SevenNet-l3i5 (machine-learned potential) run on Hg8S3O2SeTe2 (Pmm2, #25) finished: unit cell volume = 431.9 Å³, number of formula units Z = 1
PET-OMat-S+D3(BJ) (machine-learned potential) run on GaAl2As2Sb (Imm2, #44) finished: cell volume = 296.5 Å³, number of atoms in the cell = 12
DFT-HSE06 run on CdPt5Sb (P4/mmm) finished: volume of the conventional unit cell (Z = 1) = 121.1 Å³
DFT-r2SCAN run on BaSrZr2O3N2 (P4mm, #99) finished: cell volume V = 286.7 Å³, number of formula units Z = 2
rSCAN run on WMoN2 (P63/mmc, #194) finished: conventional cell volume = 79.96 Å³, number of formula units Z = 2, volume per atom = 9.995 Å³
r2SCAN+rVV10 run on Ca2Y3Se4I2 (P-3m1, #164) finished: volume of the unit cell (Z = 1) = 305.1 Å³, volume per atom = 27.74 Å³
DFT-r2SCAN run on Na2LaTcN4 (Pmn21, #31) finished: volume of the conventional unit cell (16 atoms) = 268.3 Å³, volume per atom = 16.77 Å³
vdW-DF2 run on Au5InP (P4/mmm, #123) finished: unit cell volume = 153.3 Å³, number of atoms in the cell = 7
PET-OMat-S (machine-learned potential) run on MnPt7 (R-3m, #166) finished: unit cell volume (hexagonal axes) = 370.7 Å³, number of formula units Z = 3
MACE-MPA-0 (machine-learned potential) run on AuAgIn (I4mm, #107) finished: conventional cell volume (6 atoms) = 119.0 Å³, volume per atom = 19.83 Å³
r2SCAN+rVV10 run on TaIrTe2 (P3m1, #156) finished: conventional cell volume = 104.3 Å³, number of atoms in the cell = 4
r2SCAN+U run on KFeOF2 (Cm, #8) finished: volume of the conventional unit cell (Z = 6) = 386.1 Å³
DFT-r2SCAN run on inverse spinel nickel gallate (Imma, #74) finished: conventional cell volume (28 atoms) = 281.7 Å³, volume per atom = 10.06 Å³
GFN1-xTB (tight binding) run on Mo4S3Se4Te (P3m1, #156) (remark: doubtful: it relaxed to a cell whose proportions differ from the given one's by over 8%) finished: unit-cell volume (12 atoms) = 229.3 Å³
DFT-PBEsol run on CeCoAl4 (Pmma) finished: volume of the conventional unit cell (Z = 2) = 203.9 Å³, volume per atom = 16.99 Å³
rev-vdW-DF2 run on Ta2SiGe (Pmmm) finished: unit cell volume = 65.52 Å³, number of atoms in the cell = 4